Calculated properties

Calculations on BaMgSe2 (Cmcm) (on the lattice of BaMgS2) with PET-OMat-S (machine-learned potential) (remark: without LO-TO splitting) yield a top zone-centre optical mode of 357 cm-1.

Calculations on Mg on Y's site in Y6TeO12 (R-3) with HSE06 yield a (+/-) transition level above the valence band of 1.26 eV and a (+/-) transition level below the conduction band of 3.49 eV.

Calculations on the (110) facet of ZrTi2Nb2N5 (I4mm) (4.4 Å film) with r²SCAN yield a surface formation energy of 1.39 J/m².

Calculations on the (001) facet of C6H7BrN2O3Pb (P21/c) (terminated by H over 2 H (out of H2N), N (out of H2N), C and C, from the bulk band edges) with r²SCAN+rVV10 yield a surface EA of 3.59 eV.

With r²SCAN+U, we obtain for Ba2MnIrO6 (Fm-3m) a magnetic moment at the Mn site of 4.13 μB, a magnetic moment at the Ir site of -1.06 μB and a magnetic moment at the O site of -0.16 μB.

With r²SCAN, we obtain for LuAuO2 (R-3m) an atomic volume of 15.7 Å³ per atom.

Calculations on LiAlB4 (P6/mmm) (spin-orbit: if heavy) with r²SCAN with the coupling to phonons yield a Sommerfeld coefficient γ (r2SCAN, SOC-corrected where applicable) of 4.68 mJ/(mol K²).

With r²SCAN, we obtain for RaPb(BO3)2 (R-3) an atomic volume of 14.2 Å³ per atom.

With r²SCAN, we obtain for NiAg7 (Fm-3m) an electron-phonon resistivity at 300 K of 3.1 μΩ cm.

Calculations on Y2Pt3InGa4 (P-4m2) with r²SCAN yield an In 5p electron count per atom (filled states) of 2.2, an occupied In 5p band center relative to the Fermi level of -4.04 eV, a Ga 4s electron count per atom (filled states) of 1.1, an occupied Ga 4s band center relative to the Fermi level of -7.10 eV, a Ga 4p electron count per atom (filled states) of 2.3 and an occupied Ga 4p band center relative to the Fermi level of -3.42 eV.

Calculations on FeRhS4 (P21/c) with r²SCAN yield a DOS at the Fermi level of 0.46 per eV per atom.

Calculations on CsRb2AsF6 (P21/c) with r²SCAN yield a calculated bandgap energy of 4.94 eV.

Calculations on LaBi2O4Te (P4/mmm) with r²SCAN yield a bare plasma frequency ωpl of 2.96 eV, an RMS Fermi velocity of 7.05 ×10⁵ m/s, a resistivity–mean free path product (ρλ) of 40.0 ×10⁻¹⁶ Ω m², a min. plasma freq. of 0.20 eV, a largest principal plasma frequency of 3.62 eV and a product of bulk resistivity and mean free path (ρ0λ) along the optimal axis of 26.7 ×10⁻¹⁶ Ω m².

With r²SCAN+rVV10, we obtain for C8HCsN4O2 (P-1) a C44 of 6.5 GPa, a C55 of 8.1 GPa, a C66 of 12.1 GPa, a C14 of 0.5 GPa, a C15 of 4.0 GPa and a C16 of -9.7 GPa.

With r²SCAN, we obtain for SrCu4Al4 (I4/m) a 450 nm reflectance of 61 %, a 550 nm reflectance of 64 %, a 633 nm reflectance of 62 % and a 650 nm reflectance of 61 %.

Calculations on NbNiCuIn (F-43m) with HSE06 (remark: without LO-TO splitting) yield a top zone-centre optical mode of 191 cm-1.

With r²SCAN, we obtain for LaCoCuGe2 (I-4m2) a nearest-neighbour bond length d(Co–Ge) of 2.44 Å, a nearest-neighbour bond length d(Cu–Ge) of 2.44 Å and a nearest-neighbour bond length d(La–Ge) of 3.24 Å.

With r²SCAN, we obtain for Sc7Si2Te2 (Imm2) an enthalpy of formation of -0.87 eV per atom.

With r²SCAN, we obtain for NdRuSi2 (P21/m) a bulk modulus K of 133 GPa.

Calculations on BaPt2Be2 (I4/mmm) with r²SCAN yield an enthalpy of formation of -0.68 eV per atom.

With DD-RSH-CAM, we obtain for potassium replacing barium (KBa) in Ba2Ga6O11 (Pnnm) (site 4g at 0.03 0.15 0) (remark: further charges may be stable) an acceptor ionization energy (0/-) of 2.11 eV and a (0/-) acceptor level below the conduction band of 4.17 eV.

With r²SCAN, we obtain for LaNi3Si (P4mm) (on the lattice of LaPd3Si) a mean nearest-neighbour distance of 2.569 Å and a Ni-site bond distance averaged over the first neighbor shell of 2.415 Å.

Calculations on Zr2TiZn (P4/mmm) with r²SCAN (remark: metallic, and in good metals electrons carry most of the heat) yield a K/G of 2.02, a vl of 5.00 km s⁻¹, a shear-wave speed cs of 2.73 km s⁻¹, a vm of 3.04 km s⁻¹, a T_Debye of 338 K and a minimum lattice thermal conductivity κ_min of 0.81 W/m-K.

Calculations on a neutral vacancy on the gold sublattice (VAu) in AuAl (P21/m) (site 2e at 0.19 0.25 0.51, Au-rich) with r²SCAN yield a formation enthalpy of 1.36 eV.

Calculations on MgZn2Ti3O8 (C2/m) with r²SCAN+U (remark: without LO-TO splitting) yield a top zone-centre optical mode of 671 cm-1.

Calculations on TlNbWO6 (Imma) with r²SCAN yield a ΔE_hull of 24 meV atom⁻¹, a cohesive energy of the solid of 6.07 eV per atom, a ρ of 6.89 g/cc and an E_form (SOC) of -2.317 eV per atom.

Calculations on Ba5Sb2OSe (P4/mmm) with r²SCAN + SOC yield a spin-splitting energy ΔE (VB) of 0.00 meV, a linear-in-k valence-band spin-splitting parameter of 0.00 eV Å, a CB spin splitting of 0.00 meV and a CB spin-splitting coefficient α of 0.00 eV Å.

Calculations on the nitrogen self-interstitial (N_i) in calcium nitride fluoride (Ca2NF) (Fd-3m) (in the growth that favours it most) with r²SCAN with HSE06 band edges yield a formation energy at the VBM for charge state 0 of 2.43 eV.

Calculations on PdPt3Zn4 (I4/mmm) with r²SCAN yield a Vzz(Pd) of 7.24 ×10²¹ V/m², a quadrupole asymmetry parameter for palladium of 0.00, a Pd NQCC (absolute value) of 116 MHz, a max. NQR freq. (Pd) of 34.7 MHz, a Vzz(Zn) of -2.14 ×10²¹ V/m² and a quadrupole asymmetry parameter for zinc of 0.49.

With PBEsol, we obtain for Ga4NP2Sb (R3m) (remark: without LO-TO splitting) a top zone-centre optical mode of 603 cm-1.

Calculations on VRhH (P4/mmm) with r²SCAN yield a bare plasma frequency ωpl of 5.48 eV, an RMS Fermi velocity of 5.22 ×10⁵ m/s, a resistivity–mean free path product (ρλ) of 9.10 ×10⁻¹⁶ Ω m², a min. plasma freq. of 5.10 eV, a largest principal plasma frequency of 6.17 eV and a product of bulk resistivity and mean free path (ρ0λ) along the optimal axis of 8.22 ×10⁻¹⁶ Ω m².

With r²SCAN, we obtain for CaMn2Ge2 (I4/mmm) an ε2 at 3 eV excluding the intraband (Drude) term of 14 and an ε2 at 5 eV excluding the intraband (Drude) term of 7.4.